First-principles data

| compound | symmetry | functional | result |
|---|---|---|---|
| GaInSe2 | No. 23 | LDA | volume of the unit cell 386.5 Å³; number of formula units Z 4 |
| I2SSr2 | No. 166 | r2SCAN+D3(BJ) | volume of the unit cell (hexagonal axes, 15 atoms) 554.0 Å³; volume per atom 36.93 Å³ |